C6H10N18O2 (P-1, #2) was studied in r²SCAN with spin–orbit coupling, where its valence spin splitting equals 0.00 meV, its valence spin splitting coefficient α equals 0.00 eV Å, its conduction spin splitting equals 0.00 meV and its conduction spin splitting coefficient α equals 0.00 eV Å. Within r2SCAN meta-GGA, Cu2Sr4O7 (P2_1/c, #14) is found to have a rms displacement at 298 K (O, a) of 0.082 Å, a rms displacement at 298 K (O, b) of 0.092 Å and a rms displacement at 298 K (O, c) of 0.091 Å. Pd3NiBa2Sb4 (P-4m2, #115) was studied in r2SCAN meta-GGA, where its electrons per atom (filled shells, Sb 5s) equals 1.7, its band centre from the Fermi level (filled shells, Sb 5s) equals -9.52 eV, its electrons per atom (filled shells, Sb 5p) equals 3.8 and its band centre from the Fermi level (filled shells, Sb 5p) equals -3.11 eV. Within r2SCAN meta-GGA, Ba3Cu6Ga5 (Immm) is found to have a resistivity times mean free path along worst axis of 34.9 ×10⁻¹⁶ Ω m². Within r2SCAN meta-GGA, GaRh2Sc4 (R-3m, #166) is found to have a resistivity times mean free path along worst axis of 22.5 ×10⁻¹⁶ Ω m². Within r²SCAN+rVV10, Cu2RbCs2Br6 (C2/m, #12) is found to have a volume of 36.9 Å³ per atom. Ag4Ni5 (I4/mmm, #139) was studied in WC, where its net magnetic moment equals 0.24 μB per atom. Within r²SCAN+U, CuNaAsO4 (P2_1/c, #14) is found to have a Curie Weiss temperature of -33 K.